At the an independent-particle absorption spectrum (r²SCAN, shifted to G0W0's gap) level, LiLuMg18Se16S4 (P3m1) (gap: G0W0, wavelength: 490, thickness: 500) shows a calculated blueshift of the optical absorption onset from the electronic band gap of 2.89 eV, an index of refraction at 490 nm of 2.38 and a Δn(490 nm) of 0.007.
At the an independent-particle absorption spectrum (r²SCAN+rVV10, shifted to HSE06's gap) level, Na3Cu3SeS2 (Cmcm) shows a calculated blueshift of the optical absorption onset from the electronic band gap of 0.28 eV and a Δn(589 nm) of 2.920.